First-principles data

I6W (P-31m, #162); r²SCAN+rVV10; theoretical electronic band gap Eg with SOC included: 0.00 eV
La4Sb5Sc (I4/mmm, #139); r²SCAN+rVV10; theoretical electronic band gap Eg with SOC included: 0.00 eV
IrLaOP (P4/nmm, #129); HSE06; theoretical electronic band gap Eg with SOC included: 0.00 eV
IrNiPt2 (R3m, #160); r²SCAN; theoretical electronic band gap Eg with SOC included: 0.00 eV
ordered PbZr0.75Ti0.25O3 (Cm, #8); HSE06; theoretical electronic band gap Eg with SOC included: 3.73 eV
Ni2Sc2Sn (Immm, #71); r²SCAN; theoretical electronic band gap Eg with SOC included: 0.00 eV
CuGa0.875B0.125Se2 (I-42d, #122), configurationally random alloy; HSE06; theoretical electronic band gap Eg with SOC included: 1.45 eV
ordered La4Sn0.5Ge2.5 (I-4, #82); HSE06; theoretical electronic band gap Eg with SOC included: 0.00 eV